{"formula": "beta-Mn3Al9Si", "xc": "PBEsol+SOC", "remark": "doubtful: the moment doesn't fit the electron count, so bands are partly filled on this k-mesh", "largest on-site spin moment [μB]": 1.164, "maximum absolute m_orb over all atomic sites [μB]": 0.019}
{"formula": "Lu2CS", "sg": "P63/mmc, #194", "xc": "HSE06 hybrid DFT", "polycrystalline shear modulus in the Voigt-Reuss-Hill approximation [GPa]": 89.27, "Young's modulus (Voigt–Reuss–Hill average) [GPa]": 213.9, "C11 [GPa]": 241.8, "C12 [GPa]": 60.29, "C13 [GPa]": 49.80, "C33 [GPa]": 259.9}
{"formula": "Ca2MgPuO6", "sg": "P21/c, #14", "xc": "r²SCAN+U", "magnetic moment at the Pu site [μB]": 2.10}
{"formula": "Sr6GeO8", "sg": "Fm-3m", "xc": "r2SCAN meta-GGA", "incompressibility [GPa]": 97}
{"formula": "CaHf2Ni9", "sg": "R-3m, #166", "xc": "r2SCAN meta-GGA", "total spin moment (SOC included) [μB per formula unit]": 1.38}
{"formula": "Sc4NbRh5", "sg": "P4/mmm, #123", "xc": "r2SCAN meta-GGA", "unscreened Drude ħω_p [eV]": 4.32, "minimum unscreened ħω_p over polarizations [eV]": 3.89, "lowest plasmon energy ħω_pl [eV]": 10.97, "plasmonic figure of merit −ε′/ε″ at 633 nm": 0.43, "solar absorptance at zero transmittance [%]": 40, "VLT (10 nm film) [%]": 38}
{"formula": "cubic LaOF", "sg": "F-43m, #216", "xc": "HSE06 hybrid DFT", "theoretical smallest direct band-gap energy E_g,dir [eV]": 6.74, "theoretical band gap in the presence of spin-orbit coupling [eV]": 6.67, "ρ [g/cm3]": 6.13, "E_hull (compound itself excluded from the hull) [meV per atom]": 60, "lab value": "LaOF (CaF2 type, Fm-3m): density = 6 g/cm³ (X-ray density from lattice constants, X-ray diffraction)"}
{"formula": "NiMn3Am4O12", "sg": "P-1", "xc": "r²SCAN+U", "3d-projected local density of states at the Fermi level per eV per nickel atom": 0.002, "3d-projected local density of states at the Fermi level per eV per manganese atom": 0.030, "6d-projected local density of states at the Fermi level per eV per americium atom": 0.001, "5f-projected local density of states at the Fermi level per eV per americium atom": 0.066, "2p-projected local density of states at the Fermi level per eV per oxygen atom": 0.009}
{"formula": "SmMn7O12", "sg": "Im-3", "xc": "r²SCAN+U", "intraband plasma frequency [eV]": 2.44, "r.m.s. Fermi speed [×10⁵ m/s]": 3.94, "ρ·λ [×10⁻¹⁶ Ω m²]": 35.7, "spin polarisation of the current [%]": 100}
{"formula": "CaCo2GeSi", "sg": "I4mm", "case": "(103) surface, ending in Co over Si", "xc": "r2SCAN meta-GGA", "work function Φ [eV]": 3.89}
{"formula": "In5SnSb3Te", "sg": "P1, #1", "case": "Cl interstitial", "xc": "a hydrogen-like model (on r²SCAN+rVV10's band mass)", "remark": "a hydrogen-like estimate", "donor energy level below the bottom of the conduction band [eV]": 0.00, "depth of the defect's deepest level from the nearer band edge [eV]": 0.00}
{"formula": "TiTaB4", "sg": "P6/mmm", "xc": "r2SCAN meta-GGA", "shear modulus μ [GPa]": 251, "elastic modulus (E) [GPa]": 583}
{"formula": "SrAuIn6", "sg": "P4/mmm, #123", "xc": "r2SCAN meta-GGA", "mean Bader atomic volume of strontium [Å³]": 22.7, "mean Bader atomic volume of gold [Å³]": 26.6, "mean Bader atomic volume of indium [Å³]": 27.7}
{"formula": "Ba2CdTeO6", "sg": "R-3, #148", "case": "+2.4% biaxial strain in the (0001) plane", "xc": "r2SCAN meta-GGA", "lowest zone-center optical phonon frequency (negative if imaginary) [cm^-1]": 79.70, "mean clamped-ion dielectric constant": 4.175, "mean long-wavelength refractive index": 2.043}
{"formula": "aragonite-type SrCO3", "case": "at 600 K", "xc": "r2SCAN meta-GGA", "κ_ph ∥ b [W/m-K]": 1.8, "lattice thermal conductivity along the c axis [W/m-K]": 1.9}
{"formula": "MgIr5Al4", "sg": "P4/mmm, #123", "xc": "r2SCAN meta-GGA", "small-sphere absorption in water over the 400–700 nm range [μm²/μm³]": 17, "small-sphere absorption in water over the 700–1350 nm range [μm²/μm³]": 7.6}